Calculated properties

We ran r2SCAN+rVV10 on sodium aluminum selenide (NaAlSe2) (space group I4/mcm) and found that its magnetic moment per formula unit is 0.00 μB.
We ran r²SCAN on TiNbCrMnNi (space group Cm) and found that its magnetic moment per formula unit is 1.94 μB.
We ran GGA-PBE on intermetallic FeIr3 (space group Pm-3m) (remark: not the ground state) and found that its total spin moment is 3.14 μB/formula unit.
We ran PBEsol+SOC on uranium rhodium silicide (URh2Si2) (space group I4/mmm) and found that its magnetic moment is 0.00 μB per formula unit.
We ran GGA-PBE on scandium nickel germanide (ScNiGe) (space group Pnma) and found that its magnetic moment is 0.00 μB per formula unit.
When C1 I1 Y2 (space group P63/mmc) is calculated with r2SCAN+rVV10, the total magnetic moment per formula unit is 0.00 μB.
When EuPdGe3 (space group I4mm) is calculated with GGA-PBEsol (remark: other calculations of this phase find no net moment), the total magnetic moment is 6.73 μB/formula unit.
We ran r2SCAN+U+rVV10 on Ga1 O8 Se2 V1 (space group P21/c) and found that its magnetic moment is 0.00 μB per formula unit.